DFT results

## cubic TiBaO<sub>3</sub> [Pm-3m]
PBE results
unit cell volume: 65.31 Å³
number of formula units Z: 1